First-principles data

Within HSE06, BaPb3S5SeSr2 (#8) is found to have a cell volume V (Z = 2) of 686.5 Å³ and a volume per atom of 28.61 Å³.
Within PBE+U, Ag2MnO8V3 (#159) is found to have a cell volume V (28 atoms) of 369.0 Å³ and a volume per atom of 13.18 Å³.